First-principles data

With r2SCAN, we obtain for Ru$_5$NbSc$_4$ in P4/mmm a mean Bader basin volume (Sc) of 10.0 Å³, a mean Bader basin volume (Nb) of 13.0 Å³ and a mean Bader basin volume (Ru) of 21.8 Å³. With r2SCAN, we obtain for Bi$_2$Zr$_6$P in P$\bar{6}$2m an interband ε2 (3 eV) of 13 and an interband ε2 (5 eV) of 7.7. Calculations on CaB$_2$O$_4$ in Pbcn (at 300 K) with r2SCAN yield a median speed (heat carriers) of 4.3 km/s. Calculations on RhMn$_3$Ti$_4$ in Pmmm with r2SCAN yield an elastic constant (C44) of 97.6 GPa, an elastic constant (C55) of 58.9 GPa and an elastic constant (C66) of 58.7 GPa. Calculations on Pb$_5$Te$_4$Se in I4/mmm with r2SCAN+rVV10 yield a hole mass (in the ab plane) of 0.13 m_e and a hole mass (along c) of 0.27 m_e. With MACE-MPA-0 (machine-learned potential), we obtain for K2PbSe2O8 in R-3m a volume of 16.4 Å³ per atom. Calculations on α-AgGaO2 in R-3m (+3% shear strain between [11-20] and [0001]) with PBEsol yield an energy relative to the unstrained cell of 0.553 meV/atom and a shear stress of 0.499 GPa. With r2SCAN+rVV10, we obtain for CoZn$_3$Te$_5$ in P2$_1$ an energy of formation of -0.36 eV per atom. Calculations on InBa$_3$Sb$_3$ in Cmce with r2SCAN+rVV10 shifted to the HSE06 gap yield a refractive index at long wavelengths of 3.16, an electronic permittivity of 10.0, a refractive index at 589 nm of 3.55, a birefringence at long wavelengths of 0.118, a birefringence at 589 nm of 0.081 and an onset of direct absorption at 1 per μm of 1.03 eV. Calculations on PtDySb in I$\bar{4}$m2 with PBEsol yield a lattice constant a of 4.620 Å, a lattice constant c of 6.558 Å, a density of 11.37 g/cm³, a mean distance to the nearest neighbour of 2.833 Å, a shortest distance from Pt to its first shell of neighbours of 2.833 Å and a longest distance from Pt to its first shell of neighbours of 2.833 Å. Calculations on ZnPd$_4$Ti$_4$ in I4/mmm with r2SCAN yield a colour CIELAB (L*) of 77, a colour CIELAB (a*) of 1, a colour CIELAB (b*) of 0.00 and a colour CIELAB (C*) of 1. Calculations on Pd$_3$Li$_4$KF$_{12}$ in Im$\bar{3}$ with r2SCAN yield a rms displacement along one axis at 0 K (K) of 0.055 Å, a rms displacement along one axis at 0 K (Li) of 0.089 Å, a rms displacement along one axis at 0 K (Pd) of 0.036 Å and a rms displacement along one axis at 0 K (F) of 0.062 Å. With r2SCAN+U, we obtain for MoTiBa$_2$O$_6$ in I4/mmm a calculated band gap of 0.41 eV. With PET-OMat-S (machine-learned potential), we obtain for MnScS$_2$ in P4/mmm an elastic Debye temperature of 425.3 K. With r2SCAN+rVV10, we obtain for a film of Fd$\bar{3}$m Pd$_{13}$Te$_3$(110) on Fm$\bar{3}$m KCl(100), coincidence cell 2 (remark: this method failed a lab check: work of separation) a work of separation of 0.496 J/m². With r2SCAN, we obtain for Ga$_3$La$_4$ in R$\bar{3}$ a field gradient Vzz (Ga) of 4.29 ×10²¹ V/m², a field gradient's asymmetry (Ga) of 0.53, a quadrupole coupling size (Ga) of 17.7 MHz and a highest NQR line (Ga) of 9.26 MHz.